HSE06 + SOC predicts that electron carriers in Mg$_{3}$Ba$_{2}$Si$_{4}$ (C2/m) has a Seebeck coefficient α for a doping density of 1e+18/cm³ at room temperature of -1 μV K⁻¹, a Seebeck coefficient α for a doping density of 1e+19/cm³ at room temperature of -2 μV K⁻¹, a Seebeck coefficient α for a doping density of 1e+20/cm³ at room temperature of -10 μV K⁻¹ and a Seebeck coefficient α for a doping density of 1e+21/cm³ at room temperature of -41 μV K⁻¹.

r²SCAN predicts that In$_{3}$Ti$_{4}$Hf (P4/mmm) has an E$_{f}$ of -0.21 eV atom⁻¹.

a dielectric-dependent hybrid + SOC gives the interface of β-AlGaO$_{3}$ with β-Ga$_{0.5}$Al$_{1.5}$O$_{3}$, pseudomorphic on β-AlGaO$_{3}$($\bar{2}$01) (remark: this method failed a lab check: barrier for holes) a valence band offset of β-AlGaO3 with respect to β-Ga0.5Al1.5O3 of 0.203 eV.

r²SCAN+rVV10 gives Rb$_{8}$I$_{4}$Br$_{3}$Cl (R$\bar{3}$m) a Cl 3p orbital occupancy per atom of 5.8 and a VBM-referenced center of mass of the occupied Cl 3p partial DOS of -1.38 eV.